DFT results

| crystal | space group | functional | result |
|---|---|---|---|
| tetragonal Na4MgGe | P4/nmm | r²SCAN | energy of formation -0.09 eV/atom |
| tetragonal Hf2MoNbN4 | I-4m2 | SevenNet-l3i5 (machine-learned potential) | elastic constant C44 32.28 GPa; Poisson's ratio (Hill average) 0.387; longitudinal speed of sound in a polycrystal 5.817 km/s; transverse speed of sound in a polycrystal 2.498 km/s; elastic Debye temperature 374.1 K |